formula & symmetry & case & theory & result \\
\hline
GaP(110)/LaCrO3(001) & - & - & r²SCAN+rVV10 with HSE06 band edges & valence offset (film less substrate) 1.98 eV; conduction offset (film less substrate) -0.22 eV \\
CaCuN & P4/mmm & - & r²SCAN+rVV10 & computed band gap 0.00 eV \\
Y2AuSn & Amm2, orthorhombic & - & r2SCAN meta-GGA & bulk modulus 78 GPa \\
CrHfF6 & I4/mmm, tetragonal & AFM, alternating (001) planes & HSE06 hybrid DFT & net moment 0.00 μB/atom \\
Ga2AsP(001)/TiPt3 interface & - & - & r2SCAN meta-GGA & interface energy 0.59 J/m² \\
PtGeSe & Pca2_1, orthorhombic & (010) face & r²SCAN+rVV10 & surface ionization energy 5.64 eV \\
Ag2HgSnS3Se & Cm & Cl substituting for S (site 1 of 2), 1 in 12 & r2SCAN meta-GGA & lattice constant a 8.475 Å; lattice constant b 8.213 Å; lattice constant c 7.338 Å; mean distance from the doped site to its 4 nearest neighbours 2.962 Å; change in volume per atom 2.352 % \\
Cu2VO3(AsO4) & Cm, monoclinic & - & r2SCAN meta-GGA & distance to the next valence band of its spin 0.03 eV \\
Ag2ZnSiSTe3 & Cm, monoclinic & - & PET-OMAD-S (machine-learned potential) & lowest optical phonon at the zone centre (negative if imaginary) 32.73 cm⁻¹ \\
YNiSn3 & Pbcm & 119Sn Mössbauer spectrum & r2SCAN meta-GGA & mean isomer shift against CaSnO3 or SnO2 2.09 mm/s \\
C4H10Co2Cs2O12P4 & P21/c & - & HSE06 hybrid DFT & computed band gap 5.32 eV \\
LaCu3Zn2 & Cmcm, orthorhombic & - & r2SCAN meta-GGA & colour CIELAB (L*) 82; colour CIELAB (a*) -3; colour CIELAB (b*) 6; colour CIELAB (C*) 7 \\
CoAg2Cu & R3m & - & EAM (force field) & elastic constant C44 36.07 GPa; Poisson's ratio (Hill average) 0.355; longitudinal speed of sound in a polycrystal 4.320 km/s; transverse speed of sound in a polycrystal 2.046 km/s; elastic Debye temperature 280.6 K \\
NaTa0.75Nb0.25O3/BiGa0.5Sc0.5O3 heterojunction on NaTa0.75Nb0.25O3(001) & - & - & a dielectric-dependent hybrid+SOC & hole barrier from the first layer into the second -1.135 eV; computed first layer's gap 4.138 eV; computed second layer's gap 3.385 eV \\
Ba2Ag4Bi3Sb & P-4m2, tetragonal & - & r²SCAN+rVV10 & states at the Fermi level per eV per atom of its element (Ba 5d) 0.25; states at the Fermi level per eV per atom of its element (Ag 4d) 0.089; states at the Fermi level per eV per atom of its element (Bi 6s) 0.016; states at the Fermi level per eV per atom of its element (Bi 6p) 0.60; states at the Fermi level per eV per atom of its element (Sb 5s) 0.051; states at the Fermi level per eV per atom of its element (Sb 5p) 0.46 \\
K2YbCdAs2 & P-4m2 & - & r²SCAN+rVV10 & elastic constant (C11) 63.1 GPa; elastic constant (C12) 15.4 GPa; elastic constant (C13) 17.6 GPa; elastic constant (C33) 48.0 GPa; elastic constant (C44) 11.5 GPa; elastic constant (C66) 26.2 GPa \\
NbPt9Zn2 & P4/mmm, tetragonal & - & r2SCAN meta-GGA & electrons per atom (filled shells, Nb 4d) 4.1; band centre from the Fermi level (filled shells, Nb 4d) -3.85 eV; electrons per atom (filled shells, Pt 5d) 9.0; band centre from the Fermi level (filled shells, Pt 5d) -3.53 eV; electrons per atom (filled shells, Zn 3d) 10; band centre from the Fermi level (filled shells, Zn 3d) -7.04 eV \\
YNiPt2 & P4/mmm, tetragonal & - & r2SCAN meta-GGA & sizes of spin moments (with spin-orbit coupling, Ni) 0.53 μB; net spin moment (with spin-orbit coupling) 0.53 μB per formula unit \\
Cu2Ga2Se3S & C2, monoclinic & pressurized to 4 GPa & HSE06 hybrid DFT & lowest optical phonon at the zone centre (negative if imaginary) 61.37 cm⁻¹ \\
C12H10N2O5Pb & Cc, monoclinic & - & r²SCAN+rVV10 & hole mass (at 2° from [10−1]) 5.9 m_e; hole mass (at 25° from [101]) 13 m_e; hole mass (along b) 15 m_e \\
YRh3In2 & P-3m1 & - & r2SCAN meta-GGA & electrons per atom (filled shells, Y 4d) 2.1; band centre from the Fermi level (filled shells, Y 4d) -3.09 eV; electrons per atom (filled shells, Rh 4d) 8.5; band centre from the Fermi level (filled shells, Rh 4d) -2.56 eV; electrons per atom (filled shells, In 5s) 1.0; band centre from the Fermi level (filled shells, In 5s) -6.70 eV \\
LaYO3 & P6/mmm, hexagonal & (10-11) face, film 8.1 angstroms in thickness & HSE06 hybrid DFT & computed band gap 3.72 eV \\
Ag3BO3 & R-3c, rhombohedral & O self-interstitial & HSE06 hybrid DFT & transition level above valence band (+1/0) 0.53 eV; transition level below conduction band (+1/0) 1.69 eV; transition level above valence band (0/-1) 0.62 eV; transition level below conduction band (0/-1) 1.59 eV; transition level above valence band (-1/-2) 1.05 eV; transition level below conduction band (-1/-2) 1.17 eV \\
Ca2Mg5Si8O22F2 & C2/m, monoclinic & holes & r²SCAN+SOC & highest power factor over relaxation time (300 K) 7.1 ×10¹⁰ W/(m K² s); highest power factor over relaxation time (600 K) 8.8 ×10¹⁰ W/(m K² s); highest power factor over relaxation time (900 K) 9.5 ×10¹⁰ W/(m K² s) \\
Ti3VO8 & C222 & - & r²SCAN+U & volume 11.5 Å³/atom \\
Sc6Pt5Al & P2/m, monoclinic & - & r2SCAN meta-GGA & bulk modulus 128 GPa \\
Ni3PtO & Pm-3m, cubic & - & r2SCAN meta-GGA & elastic constant (C11) 290 GPa; elastic constant (C12) 107 GPa; elastic constant (C44) 64.2 GPa \\
Fe2CoPt & P4/mmm, tetragonal & - & r2SCAN meta-GGA & unscreened plasma energy of free electrons 4.06 eV; least unscreened plasma energy over polarisations 2.23 eV; lowest plasmon 20.98 eV; plasmonic quality −ε1/ε2 at 633 nm 0.14; sunlight absorbed by an opaque piece 35 %; daylight through a 10 nm film 14 % \\
LiMg4CoF12 & P2_1, monoclinic & - & r2SCAN meta-GGA & volume 10.8 Å³/atom \\
Li4NiMoO6 & C2, monoclinic & - & r²SCAN+U & electron mass (at 4° from a) 1.9 m_e; electron mass (along b) 2.2 m_e; electron mass (at 4° from the normal to the ab plane) 3.7 m_e \\
α-Al2O3 & R-3c, rhombohedral & substitutional Hf impurity at the Al site & r2SCAN meta-GGA & transition level above valence band (+1/0) 5.95 eV; transition level above valence band (0/-1) 6.73 eV \\
CaSn2Sb2 & R-3m, rhombohedral & - & r²SCAN+rVV10 & density 5.69 g/cm³; energy above competing phases -11 meV/atom; cohesive energy 3.41 eV/atom; states at Fermi level 0.06 per eV per atom \\